Simulation summary

Pt2Co2GeSi3 (Pm, monoclinic), [001], [010] shear strain component = +3.6% by optB88-vdW => electronic DOS in a window of about ±0.2 eV centered on the Fermi energy 0.247 states/eV per atom, elastic strain energy 5.686 meV per atom, τ 3.564 GPa
Hf2ZrNbN4 (hafnium zirconium niobium nitride) (R-3m, rhombohedral), (11-20)-oriented surface, slab thickness = 6.3 Å by PBEsol => electronic DOS in a window of about ±0.2 eV centered on the Fermi energy 0.473 states/eV per atom
BaFeRhO6 (P312) by PBEsol (remark: doubtful) => electronic DOS in a window of about ±0.2 eV centered on the Fermi energy 0.251 states/eV per atom, spin polarization near the Fermi level 47.66 %, VRH shear modulus G 37.81 GPa, isotropic Young's modulus in the Voigt–Reuss–Hill (VRH) scheme 100.7 GPa, elastic stiffness c11 206.2 GPa, elastic stiffness c12 115.5 GPa
PtTaBr6 (platinum tantalum bromide) (C2/m, monoclinic) by LDA => electronic DOS in a window of about ±0.2 eV centered on the Fermi energy 0.430 states/eV per atom
CaZrB4 (P6/mmm) by HSE06 => electronic DOS in a window of about ±0.2 eV centered on the Fermi energy 0.202 states/eV per atom, VRH shear modulus G 166.8 GPa, isotropic Young's modulus in the Voigt–Reuss–Hill (VRH) scheme 379.8 GPa, elastic stiffness c11 452.3 GPa, elastic stiffness c12 50.42 GPa, elastic stiffness c13 57.77 GPa
Cu2GeTe3 (Imm2), +2% biaxial strain in the (010) plane, other dimensions held by HSE06 => electronic DOS in a window of about ±0.2 eV centered on the Fermi energy 0.077 states/eV per atom, elastic strain energy 8.011 meV per atom, average in-plane stress (tensile positive) 2.248 GPa
intermetallic MoRh (P4/mmm, tetragonal), -1.6% (001) biaxial strain by r2SCAN => electronic DOS in a window of about ±0.2 eV centered on the Fermi energy 0.508 states/eV per atom, mean Fermi speed 7.608 10⁵ m/s, elastic strain energy 11.98 meV per atom, average in-plane stress (tensile positive) -8.363 GPa
intermetallic VRu2Zn (Fm-3m, cubic) by SCAN => electronic DOS in a window of about ±0.2 eV centered on the Fermi energy 0.779 states/eV per atom, mean Fermi speed 3.538 10⁵ m/s
La3AuN3 (P4/mmm) by PBEsol => electronic DOS in a window of about ±0.2 eV centered on the Fermi energy 0.260 states/eV per atom, VRH shear modulus G 67.15 GPa, isotropic Young's modulus in the Voigt–Reuss–Hill (VRH) scheme 171.8 GPa, elastic stiffness c11 201.2 GPa, elastic stiffness c12 91.06 GPa, elastic stiffness c13 72.06 GPa
ZrMo3CN (Imm2) by HSE06 => electronic DOS in a window of about ±0.2 eV centered on the Fermi energy 0.390 states/eV per atom
CeCoC2 (cerium cobalt carbide) (Cc, monoclinic), (010)-oriented surface, slab thickness = 13.0 Å by PBEsol => electronic DOS in a window of about ±0.2 eV centered on the Fermi energy 1.434 states/eV per atom
intermetallic TiNi6Ga (P4/mmm, tetragonal), [100], [001] shear strain component = +5.4% by LDA => electronic DOS in a window of about ±0.2 eV centered on the Fermi energy 0.779 states/eV per atom